DFT results

* Zr2Se [Pnnm, No. 58], 600 K: DFT-r2SCAN cubic-to-harmonic force ratio in percent at classical thermal displacements 21, percentage share of four-phonon interactions in the scattering of heat-conducting phonons 7, percentage contribution of tunneling to thermal conductivity 14
* SiTe [Cmc2_1, No. 36], under uniaxial strain of +1.5% in the [001] direction, other dimensions fixed: r2SCAN+rVV10 computed smallest direct gap 0.675 eV
* Pnma CaH2(001) on Pn-3m Cu2O(111): r2SCAN+rVV10 with HSE06 band edges valence-band offset (CaH2 minus Cu2O) -0.877 eV, conduction-band offset (CaH2 minus Cu2O) 1.30 eV
* CuSc2ZrO [P4/mmm, No. 123]: HISS computed electronic band gap 0.00 eV
* Sb3Te2 [R-3m]: G0W0 from r2SCAN excited-electron lifetime at 2 eV from one-shot GW 12.3 fs, electron λ_inel (2 eV, G₀W₀) 12.5 nm, electron λ_inel (5 eV, G₀W₀) 2.1 nm, hot-hole lifetime at 2 eV (G0W0) 5.6 fs, inelastic scattering length of holes at 2 eV in the G0W0 approximation 5.0 nm
* RaCa6O(PO4)4 [R-3m, No. 166]: DFT-r2SCAN P 3p orbital occupancy per atom 1.0, band center ε_3p − E_VBM of occupied P states -5.57 eV, O 2p orbital occupancy per atom 5.2, band center ε_2p − E_VBM of occupied O states -3.16 eV
* KPbB5O9 [P2_1/c, No. 14]: DFT-r2SCAN average Bader volume per K atom 18.6 Å³, average Bader volume per Pb atom 23.9 Å³, average Bader volume per B atom 1.4 Å³, average Bader volume per O atom 15.2 Å³
* ferroelectric orthorhombic HfO2, Sr-Mg pair (SrHf–MgHf): DFT-HSE06 (remark: the host may rearrange around Mg_Hf–Sr_Hf(0); the host may rearrange around Mg_Hf–Sr_Hf(-2)) (2-/0) charge transition level above the VBM 1.45 eV, (2-/0) charge transition level below the CBM 4.63 eV